HfVAs (space group Pnma)
functional: r2SCAN meta-GGA
electric field gradient (EFG) Vzz at hafnium nuclei: 5.68 ×10²¹ V/m²
Hf quadrupolar asymmetry parameter ηQ: 0.99
size of the Hf NMR quadrupolar coupling CQ: 463 MHz
highest pure quadrupole resonance frequency of hafnium: 88.8 MHz
electric field gradient (EFG) Vzz at vanadium nuclei: -2.73 ×10²¹ V/m²
V quadrupolar asymmetry parameter ηQ: 0.06

Sr2Zn15In2 (space group R-3m, #166)
functional: r2SCAN meta-GGA
electric field gradient (EFG) Vzz at strontium nuclei: 0.25 ×10²¹ V/m²
Sr quadrupolar asymmetry parameter ηQ: 0.00
size of the Sr NMR quadrupolar coupling CQ: 1.86 MHz
highest pure quadrupole resonance frequency of strontium: 0.311 MHz
electric field gradient (EFG) Vzz at indium nuclei: -7.30 ×10²¹ V/m²
In quadrupolar asymmetry parameter ηQ: 0.00

SrAgZn (space group Pnma, #62)
functional: r2SCAN meta-GGA
electric field gradient (EFG) Vzz at zinc nuclei: 1.86 ×10²¹ V/m²
Zn quadrupolar asymmetry parameter ηQ: 0.48
size of the Zn NMR quadrupolar coupling CQ: 5.50 MHz
highest pure quadrupole resonance frequency of zinc: 1.58 MHz

Cu2HfSeS2 (space group C2/m, #12)
functional: r2SCAN meta-GGA
electric field gradient (EFG) Vzz at hafnium nuclei: -9.66 ×10²¹ V/m²
Hf quadrupolar asymmetry parameter ηQ: 0.87
size of the Hf NMR quadrupolar coupling CQ: 787 MHz
highest pure quadrupole resonance frequency of hafnium: 155 MHz
electric field gradient (EFG) Vzz at selenium nuclei: -11.2 ×10²¹ V/m²
Se quadrupolar asymmetry parameter ηQ: 0.93

TeF4 (space group C2/c)
functional: r2SCAN+rVV10
electric field gradient (EFG) Vzz at tellurium nuclei: -44.9 ×10²¹ V/m²
Te quadrupolar asymmetry parameter ηQ: 0.31

Ca2LaRu (space group Pnma, #62)
functional: r2SCAN meta-GGA
electric field gradient (EFG) Vzz at lanthanum nuclei: 21.3 ×10²¹ V/m²
size of the La NMR quadrupolar coupling CQ: 106 MHz
highest pure quadrupole resonance frequency of lanthanum: 22.6 MHz

GdRuCu (space group Imma, #74)
functional: r2SCAN meta-GGA
electric field gradient (EFG) Vzz at gadolinium nuclei: -1.99 ×10²¹ V/m²
Gd quadrupolar asymmetry parameter ηQ: 0.57
size of the Gd NMR quadrupolar coupling CQ: 61.0 MHz
highest pure quadrupole resonance frequency of gadolinium: 32.1 MHz
electric field gradient (EFG) Vzz at ruthenium nuclei: -4.55 ×10²¹ V/m²
Ru quadrupolar asymmetry parameter ηQ: 0.02

RhPd6Ag (space group C2/m)
functional: r2SCAN meta-GGA
electric field gradient (EFG) Vzz at rhodium nuclei: 1.16 ×10²¹ V/m²
Rh quadrupolar asymmetry parameter ηQ: 0.26
electric field gradient (EFG) Vzz at silver nuclei: -0.68 ×10²¹ V/m²
Ag quadrupolar asymmetry parameter ηQ: 0.06